Calculations on KLa2RuO6 in P21/c with r²SCAN yield an electrons per atom (filled shells, Ru 4d) of 5.5, a band centre from the valence band top (filled shells, Ru 4d) of -3.92 eV, an electrons per atom (filled shells, O 2p) of 4.8 and a band centre from the valence band top (filled shells, O 2p) of -2.29 eV. With r²SCAN, we obtain for Ba(O2)F in Cm an electrons per atom (filled shells, Ba 5p) of 5.9, a band centre from the valence band top (filled shells, Ba 5p) of -11.57 eV, an electrons per atom (filled shells, O 2p) of 4.2, a band centre from the valence band top (filled shells, O 2p) of -4.50 eV, an electrons per atom (filled shells, F 2p) of 5.8 and a band centre from the valence band top (filled shells, F 2p) of -3.49 eV. Calculations on Sc5As2P2 in Cmce with r²SCAN yield an electrons per atom (filled shells, Sc 3d) of 1.9, a band centre from the Fermi level (filled shells, Sc 3d) of -2.58 eV, an electrons per atom (filled shells, As 4s) of 1.6, a band centre from the Fermi level (filled shells, As 4s) of -11.39 eV, an electrons per atom (filled shells, As 4p) of 4.1 and a band centre from the Fermi level (filled shells, As 4p) of -3.32 eV. Calculations on Mo2Te3Se in P-6m2 with r2SCAN+rVV10 yield an electrons per atom (filled shells, Se 4p) of 4.2 and a band centre from the valence band top (filled shells, Se 4p) of -3.69 eV.